Calculated properties

monoclinic ordered Cd0.5Hg0.5Se0.75S0.25 (space group C2) by DFT (PBEsol) -> unit cell volume (16 atoms) 441.1 Å³
monoclinic Mo3WS4Se4 (space group Pm) by r2SCAN+D3(BJ) -> unit cell volume 230.6 Å³, number of formula units Z 1
cubic Tb4CoGa12 (space group Im-3m) by DFT (PBE) -> conventional cell volume (Z = 2) 635.5 Å³, volume per atom 18.69 Å³
monoclinic NaGaAs (space group C2/m) by DFT (r2SCAN) -> conventional cell volume (12 atoms) 277.8 Å³, volume per atom 23.15 Å³
orthorhombic HfZr2Ni4Ge2Si2 (space group Immm) by GAM -> volume of the unit cell (22 atoms) 313.5 Å³
monoclinic Ca2NbWO6 (space group P21/c) by r2SCAN+U -> cell volume (20 atoms) 244.8 Å³, volume per atom 12.24 Å³
tetragonal PtPd3Mn4 (space group I4/mmm) by DFT (r2SCAN) -> cell volume (16 atoms) 237.5 Å³
CsGaSe2 (space group I-4m2) by HSEsol -> cell volume 228.3 Å³, number of atoms in the cell 8
cubic Fr2NiCl6 (space group Fm-3m) by DFT (PBEsol) -> volume of the conventional unit cell 1086 Å³, number of formula units Z 4
tetragonal ZrPt2Ni (space group P4/mmm) by DFT (LDA) -> unit cell volume (4 atoms) 58.35 Å³, volume per atom 14.59 Å³
Pd2NiSb4 (space group R-3m) by DFT (r2SCAN) -> cell volume (hexagonal axes) 442.5 Å³, number of atoms in the cell 21, volume per atom 21.07 Å³
Ce6PtZrO15 (space group Fmmm) by DFT (r2SCAN) -> volume of the unit cell 2409 Å³, number of formula units Z 8